DFT results

1. Ca2RuSbO6 (space group No. 12): MACE-MPA-0 (machine-learned potential) volume of the unit cell 249.7 Å³, number of formula units Z 2
2. ScMo4 (space group I4/m): r2SCAN meta-GGA volume of the unit cell (Z = 2) 164.3 Å³
3. chalcopyrite-type LiPN2: optB88-vdW volume of the unit cell (Z = 4) 150.4 Å³
4. calcium cadmium oxide CaCdO2 (space group No. 129): DFT (PBEsol) volume of the unit cell (8 atoms) 105.5 Å³
5. rhodium phosphide Rh3P2 (space group No. 115): DFT (PBEsol) volume of the unit cell 68.20 Å³, number of formula units Z 1
6. RbKAs2F12 (space group No. 2): PET-MAD-S 1.6 (machine-learned potential) volume of the unit cell 229.9 Å³, number of formula units Z 1
7. orthorhombic PtSi (space group No. 62): SevenNet-l3i5 (machine-learned potential) volume of the unit cell 123.1 Å³, number of atoms in the cell 8, volume per atom 15.39 Å³
8. KLaTi2Se6 (space group P4/mmm): r2SCAN meta-GGA volume of the unit cell (Z = 1) 250.4 Å³